When Li2CeBr6 (space group P-31m) is calculated with r2SCAN+rVV10, the conduction-band density-of-states effective mass is 43 m0, the effective density of states in the conduction band at 300 K is 7e+21 cm^-3, the energy offset of the second conduction band from the first is 0.16 eV, the m_h is 3.0 m0, the m_h* (DOS) is 5.2 m0 and the effective density of states in the valence band at 300 K is 3e+20 cm^-3.